| Compound | Space group | Method | Result |
|---|---|---|---|
| Fe₂Mn₃ | P4₁32 | r²SCAN | main component V_zz of the EFG tensor at Mn 5.62 ×10²¹ V/m²; η of the EFG at Mn 0.26; Mn quadrupolar coupling constant C_Q (absolute value) 44.8 MHz; highest nuclear quadrupole resonance frequency of manganese 13.3 MHz; main component V_zz of the EFG tensor at Fe 3.13 ×10²¹ V/m²; η of the EFG at Fe 0.64 |
| GaAg₂Mg₂ | Cmc2₁ | r²SCAN | main component V_zz of the EFG tensor at Ga 6.39 ×10²¹ V/m²; η of the EFG at Ga 0.13; Ga quadrupolar coupling constant C_Q (absolute value) 26.4 MHz; highest nuclear quadrupole resonance frequency of gallium 13.2 MHz |
| Bi₂Mg | C2/m | r2SCAN+rVV10 | main component V_zz of the EFG tensor at Mg -0.76 ×10²¹ V/m²; η of the EFG at Mg 0.25; Mg quadrupolar coupling constant C_Q (absolute value) 3.64 MHz; highest nuclear quadrupole resonance frequency of magnesium 1.08 MHz |
| RbSr₄B₃O₉ | Ama2 | r²SCAN | main component V_zz of the EFG tensor at Rb -4.63 ×10²¹ V/m²; η of the EFG at Rb 0.61; Rb quadrupolar coupling constant C_Q (absolute value) 14.9 MHz; highest nuclear quadrupole resonance frequency of rubidium 7.92 MHz |